DFT results

NiFeO(PO₄) [#62] by r2SCAN+U → elastic constant C44 81.0 GPa, elastic constant C55 62.6 GPa, elastic constant C66 60.8 GPa
PrAlH₆ [#166] by HSE06 (remark: 4f levels left out) → calculated energy band gap 3.0 eV
pyroxmangite (MnSiO₃) by r2SCAN+U → B/G 2.10, speed of longitudinal sound waves 6.57 km/s, transverse sound velocity 3.55 km/s, vm 3.96 km/s, Debye temperature θD 521 K, minimum lattice contribution to the thermal conductivity 1.5 W m-1 K-1
Sn₂S₃ [#11], calculated at 300 K by r2SCAN+rVV10 → cubic anharmonicity of the forces at classical thermal amplitudes as a percentage of the harmonic term 18, Γ_4ph as a percentage of Γ_total for heat-carrying phonons 9, Wigner coherence term as a percentage of total κL 7
Cu₄Zn₄Al [#139] by r2SCAN → ε2 at 0.5 eV excluding the intraband (Drude) term 44, ε2 at 0.75 eV excluding the intraband (Drude) term 16, ε2 at 1 eV excluding the intraband (Drude) term 6.2, ε2 at 1.25 eV excluding the intraband (Drude) term 4.9, ε2 at 1.5 eV excluding the intraband (Drude) term 18, ε2 at 2 eV excluding the intraband (Drude) term 20
Ba₂Sn₃Ge₂ [#12] by r2SCAN → formation energy per atom -0.5 eV per atom
K₄Ta₃NbO₁₂(10-14) slab [#166] by r2SCAN → surface ionization energy 4.7 eV
PtSi3P2 [P1] by HSE06 → calculated minimum direct energy gap 1.70 eV, calculated band gap with SOC 1.00 eV, calculated lowest direct energy gap with spin–orbit effects 1.64 eV
CaIn₂I₄ [#12] by HSE06 → calculated energy band gap 2.9 eV
Sc₂AgAuSn₂ [#6] by r2SCAN → volume 23 Å³ per atom
BiTeSe [#12] by HSE06 with spin–orbit coupling → S (undoped, τ ∝ 1/DOS, 300 K) 204 μV/K, S (undoped, τ ∝ 1/DOS, 600 K) 44 μV/K, S (undoped, τ ∝ 1/DOS, 900 K) 15 μV/K
Na5TaO5 [C2/c] by r2SCAN → net magnetic moment μ 0.0 μB per atom
HfMo₃ [#71] by r2SCAN → calculated energy band gap 0.0 eV
BaAg₂S₂ [#141] by r2SCAN+rVV10 → formation energy per atom -1.1 eV per atom
MgGa₂V₃O₈(001) slab [#12], terminated by Mg over Ga, from the bulk band edges by HSE06 → surface ionization energy 4.4 eV
Ca₂Al₂SiO₇(001) slab [#4], terminated by O over CaSiO by r2SCAN → occupied surface-state energy relative to the VBM 0.73 eV, scalar surface stress ½ Tr f (positive if tensile) -1.3 N/m
AgZnPS4 [Pna21] by r2SCAN → elastic constant C44 20.7 GPa, elastic constant C55 17.5 GPa, elastic constant C66 23.6 GPa
CaLa3H8 [Pm-3m] by r2SCAN (remark: the magnetic order is undecided) → net magnetic moment μ 0.1 μB per atom
RbSrAlF₆ [#74] by r2SCAN → me*[100] 0.52 m₀, effective electron mass in the b direction 0.56 m₀, me*[001] 0.56 m₀
1T-PtSe2 [P-3m1] by r2SCAN+rVV10 → mean Pt on-site force constant 285 N/m, mean Se on-site force constant 157 N/m
cubic Li₂O(111)/hexagonal MoSe₂(0001) interface by r2SCAN+rVV10 → separation work 0.38 J/m^2, shortest interatomic distance across the interface 3.12 Å, interfacial dipole -0.65 eV
Mg₇Sn₂Bi₂ [#65] by r2SCAN → formation energy relative to the convex hull 63 meV atom⁻¹, atomisation energy per atom 2.32 eV per atom, ρ 4.38 g/cm³, formation energy with SOC -0.212 eV per atom
RbKCdCl4 [I4mm] by r2SCAN+rVV10 → electron effective mass 0.51 m₀
Ca₂Bi₂Se₅ [#164], Bi-site Pb, under the most favorable growth conditions for the defect by r2SCAN+rVV10 with HSE06 band edges (remark: further charges may be stable) → formation energy at the VBM for charge state -1 0.79 eV
NaSbO2 [C2/c] by r2SCAN → volume 15 Å³ per atom
Na₂UO₄ [#56] by r2SCAN → me*[001] 18 m₀, me*[100] 22 m₀
Ag3ZrF8 [Pm-3m] by r2SCAN → Vzz at the Ag nucleus -8.39 ×10²¹ V/m², Ag-site field-gradient asymmetry parameter 0.00, Vzz at the Zr nucleus 0.00 ×10²¹ V/m², Vzz at the F nucleus 3.89 ×10²¹ V/m², F-site field-gradient asymmetry parameter 0.00
CuGaTe₂ [#160] by r2SCAN+rVV10 → Vzz at the Cu nucleus 5.21 ×10²¹ V/m², Cu-site field-gradient asymmetry parameter 0.00, magnitude of e²qQ/h at the Cu site 27.7 MHz, highest-frequency Cu NQR line 13.9 MHz, Vzz at the Ga nucleus -5.82 ×10²¹ V/m², Ga-site field-gradient asymmetry parameter 0.00
BaₓCa₁₋ₓSnO₃ (x = 0.5)/BaₓPb₁₋ₓHfO₃ (x = 0.5) heterojunction, pseudomorphic on Ba₀.₅Pb₀.₅HfO₃(001) by a dielectric-dependent hybrid with spin–orbit coupling → valence-band edge of Ba₀.₅Ca₀.₅SnO₃ above that of Ba₀.₅Pb₀.₅HfO₃ -1.016 eV, calculated energy gap of Ba₀.₅Ca₀.₅SnO₃ 3.622 eV, calculated energy gap of Ba₀.₅Pb₀.₅HfO₃ 4.485 eV
SiTeS [#14], start: r²SCAN by G₀W₀@r2SCAN → minimum over k of Ec(k) − Ev(k) in r2SCAN-based G0W0 2.89 eV, smallest vertical gap minus band gap by single-shot GW on r2SCAN orbitals 0.08 eV
CdSn₃Se₄(110) slab [#123], 11.8 Å thick film by r2SCAN → surface ionization energy 4.3 eV
CoSn(BO3)2 [R-3] by HSE06 → calculated minimum direct energy gap 4.72 eV, calculated band gap with SOC 4.47 eV